Computed values

Calculations on Co₂In₃ in P3̄m1 with rMS-RPBEl (remark: another spin order may be lower) yield a net moment of 2.05 μB/formula unit.